V2O3F2 in P-1 / r²SCAN+U / elastic constant (C44) 45.7 GPa / elastic constant (C55) 49.3 GPa / elastic constant (C66) 74.5 GPa / elastic constant (C14) 1.7 GPa / elastic constant (C15) -2.7 GPa / elastic constant (C16) 51.6 GPa
monoclinic aluminum niobate, N(O), 4i site at (0.36, 0, 0.3) / r²SCAN with HSE06 band edges / transition level above valence band (+1/0) 1.16 eV / transition level below conduction band (+1/0) 3.95 eV / transition level above valence band (0/-1) 2.27 eV / transition level below conduction band (0/-1) 2.85 eV
TaNiP8 in P-31c, (0001) surface, ending in Ni over P / r²SCAN / work function 4.40 eV
Sr2NO6H3 in P-62m, #189, O(i) / r²SCAN with HSE06 band edges / unpaired electrons (charge +1) 1 / unpaired electrons (charge 0) 0.00 / unpaired electrons (charge -2) 0.00